Calculated properties

| Formula | Space group | Theory | Result |
|---|---|---|---|
| Nb2NiS5 | Cmcm | r2SCAN+rVV10 | layer exfoliation energy 19.8 meV Å⁻²; E_exfol/atom 64 meV/atom; monolayer WF 5.69 eV; layer thickness d (between outermost atomic centres) 3.95 Å; relaxation strain of the exfoliated layer 0.0 % |
| Sb2Po2S | R-3m | r2SCAN+rVV10 | layer exfoliation energy 23.2 meV Å⁻²; E_exfol/atom 72 meV/atom; monolayer IP 4.67 eV |
| BaSrPdAl | R3m | r2SCAN+rVV10 | layer exfoliation energy 37.2 meV Å⁻²; E_exfol/atom 157 meV/atom; single-layer electronic density of states at the Fermi energy 0.78 per eV per atom; vacuum level shift ΔE_vac across the layer 0.03 eV; M_tot (monolayer) 0.06 μB per formula unit |
| TbGeSe₃ | #14 | r2SCAN+D4 | layer exfoliation energy 31.2 meV Å⁻²; exfoliation energy without dispersion correction 16.1 meV Å⁻² |
| niobium vanadium sulfide Nb₃VS₈ | #166 | r2SCAN+rVV10 | layer exfoliation energy 21.3 meV Å⁻²; E_exfol/atom 70 meV/atom; interlayer binding energy for an energetically more favourable stacking 23.8 meV Å⁻²; single-layer electronic density of states at the Fermi energy 0.38 per eV per atom; monolayer WF 5.67 eV |
| yttrium nitride Y₃N₂ | #164 | r2SCAN+D4 | layer exfoliation energy 140.8 meV Å⁻²; exfoliation energy without dispersion correction 129.97 meV Å⁻² |
| tin sulfide SnS₂ | #166 | r2SCAN+rVV10 | layer exfoliation energy 15.4 meV Å⁻²; E_exfol/atom 60 meV/atom; interlayer binding energy for an energetically more favourable stacking 16.0 meV Å⁻² |
| PdTeBr2 | P-1 | r2SCAN+rVV10 | layer exfoliation energy 19.1 meV Å⁻²; E_exfol/atom 66 meV/atom; monolayer IP 6.59 eV |
| PtV2S6 | C2/m | r2SCAN+rVV10 | layer exfoliation energy 24.5 meV Å⁻²; E_exfol/atom 81 meV/atom; single-layer electronic density of states at the Fermi energy 0.17 per eV per atom; valence–conduction band overlap in the monolayer 0.04 eV; monolayer WF 6.15 eV |
| TaNb2Te6 | C2/m | r2SCAN+rVV10 | layer exfoliation energy 23.8 meV Å⁻²; E_exfol/atom 94 meV/atom; single-layer electronic density of states at the Fermi energy 0.40 per eV per atom; monolayer WF 4.68 eV; M_tot (monolayer) 1.39 μB per formula unit |
| NaAsBr4 | C2/c | r2SCAN+rVV10 | layer exfoliation energy 12.6 meV Å⁻²; E_exfol/atom 48 meV/atom; monolayer IP 7.09 eV; χ (monolayer) 3.90 eV |
| tungsten molybdenum telluride WMoTe₄ | #59 | r2SCAN+rVV10 | layer exfoliation energy 23.3 meV Å⁻²; depth of the highest occupied state below the vacuum level in an isolated layer 4.98 eV; net magnetic moment per unit area of a freestanding monolayer 0 μB per nm²; calculated monolayer Eg,dir − Eg 0.00 eV; calculated bulk-to-monolayer band-gap widening 0.23 eV |
| bismuth indium selenide BiInSe₃ | #160 | r2SCAN+rVV10 | layer exfoliation energy 18.7 meV Å⁻² |
| orthorhombic WTe₂ | - | r2SCAN+D4 | layer exfoliation energy 18.6 meV Å⁻²; exfoliation energy without dispersion correction 3.94 meV Å⁻² |